Simulation summary

[r2SCAN+rVV10] K2BaNpTe4 (P2/m): cohesive energy of the solid = 3.81 eV/atom, calculated density = 5.09 g/cm^3, formation energy with SOC = -1.440 eV/atom
[r²SCAN] PdInTeO6 (P42nm): cohesive energy of the solid = 3.94 eV/atom, formation energy with SOC = -1.067 eV/atom
[AFQMC] KAsS₂ (#164): cohesive energy of the solid = 3.033 eV/atom
[r2SCAN+rVV10] LiNp₂I₈ (#2): cohesive energy of the solid = 3.32 eV/atom, calculated density = 5.32 g/cm^3